DFT results

formula, space group, theory, result
bcc W, -, r²SCAN, volume of the conventional unit cell 31.82 Å³; number of atoms in the cell 2
ThGe2O6, C2/m, r2SCAN+rVV10, volume of the unit cell (Z = 2) 220.9 Å³